DFT results

* Ge2P2S6 (No. 14), at a temperature of 300 K: DFT-r2SCAN phonon frequency at which cumulative κ_lat reaches 50% of the total 34 1/cm, phonon frequency at which cumulative κ_lat reaches 90% of the total 98 1/cm